DFT results

We ran DFT-PBEsol on Ti2CN4 (P-3m1) and found that its unit cell volume (Z = 1) is 72.29 Å³ and its volume per atom is 10.33 Å³. When MoRu4Ni3 (Pmm2) is calculated with PET-OMat-S (machine-learned potential), the unit cell volume (8 atoms) is 103.9 Å³. When YCCl (C2/m) is calculated with rev-vdW-DF2, the unit cell volume is 235.0 Å³ and the number of formula units Z is 4. We ran SevenNet-0 (machine-learned potential) on HfZrO4 (P-4m2) and found that its unit cell volume is 68.97 Å³ and its number of atoms in the cell is 6. When cubic potassium metaniobate is calculated with DFT-PBEsol, the unit cell volume (5 atoms) is 63.36 Å³ and the volume per atom is 12.67 Å³. When tetragonal strontium tin oxide (I4/mcm) is calculated with rigid-ion Morse (force field), the unit cell volume (Z = 4) is 267.6 Å³. We ran revPBE on Sr (Im-3m) and found that its unit cell volume is 105.8 Å³ and its number of atoms in the cell is 2. When Au2RuMoO6 (Pc) is calculated with DFT-r2SCAN, the unit cell volume is 257.6 Å³ and the number of formula units Z is 2. We ran r2SCAN+rVV10 on Cu2AgP2 (P-1) and found that its unit cell volume is 1227 Å³ and its number of atoms in the cell is 80. We ran r2SCAN+U on Cs2K2Ti3F13 (P4/mmm) and found that its unit cell volume (20 atoms) is 361.8 Å³. When LiNiPdF6 (P4_2nm) is calculated with r2SCAN+U, the unit cell volume (18 atoms) is 202.7 Å³. When CoPt2IrTe6 (R3m) is calculated with r2SCAN+rVV10, the unit cell volume (hexagonal axes, Z = 3) is 696.9 Å³ and the volume per atom is 23.23 Å³. When Fe6CoGe (P4/mmm) is calculated with DFT-r2SCAN, the unit cell volume (Z = 1) is 95.20 Å³. We ran DFT (LDA) on BeO (P42/mnm) and found that its unit cell volume (8 atoms) is 56.33 Å³. We ran DFT-PBEsol on YAgPb2S4 (P2/m) and found that its unit cell volume is 183.9 Å³, its number of formula units Z is 1 and its volume per atom is 22.99 Å³. We ran DFT-r2SCAN on Fe2Pt2PdMn2Ni (C2/m) (remark: doubtful: it relaxed to a cell whose proportions differ from the given one's by over 8%) and found that its unit cell volume (Z = 2) is 222.8 Å³ and its volume per atom is 13.93 Å³. When dilithium oxide (Li2O) (P4_2/mnm) is calculated with DFT-HSE06, the unit cell volume is 55.66 Å³ and the number of atoms in the cell is 6. We ran DFT-PBEsol on Ti2CrB2 (P4/mbm) and found that its unit cell volume is 104.1 Å³, its number of atoms in the cell is 10 and its volume per atom is 10.41 Å³. We ran r2SCAN+U on MnV2O6 (I4/mmm) and found that its unit cell volume (36 atoms) is 1027 Å³. We ran PET-OMat-S (machine-learned potential) on MnFe3Pd4 (I4/mmm) and found that its unit cell volume (Z = 2) is 225.5 Å³ and its volume per atom is 14.10 Å³. When zinc-blende ZnSe (F-43m) is calculated with Stillinger-Weber (force field), the unit cell volume is 182.2 Å³, the number of formula units Z is 4 and the volume per atom is 22.77 Å³. When Na4Li8Sn3Te2S10 (C2) is calculated with HSEsol, the unit cell volume is 1232 Å³ and the number of formula units Z is 2. We ran DFT-r2SCAN on Pt3In8Ga (Pm-3m) and found that its unit cell volume (Z = 1) is 268.0 Å³. We ran DFT-r2SCAN on BaAl2TeO6 (P4mm) and found that its unit cell volume (Z = 1) is 114.3 Å³.